Simulation summary

Crystal; Symmetry; Functional; Cell volume V (Z = 2) [Å³]; Volume per atom [Å³]
Ta2NbN3; P-62c; PET-OMat-S (machine-learned potential); 139.7; 11.64